r2SCAN meta-GGA run on Cu1 Fe5 Ti6 (space group Immm, #71) finished: net magnetic moment μ = 0.13 μB per atom
r2SCAN+rVV10 run on AuBi2 (space group Pa-3) finished: net magnetic moment μ = 0.00 μB per atom
EV93 run on Cu4 In2 Mn1 Zn1 (space group P4/mmm, #123) finished: net magnetic moment μ = 0.45 μB per atom
r2SCAN meta-GGA run on Ag1 Mn1 S4 Zr1 (space group Imma, #74) (remark: not the ground state) finished: net magnetic moment μ = 0.57 μB per atom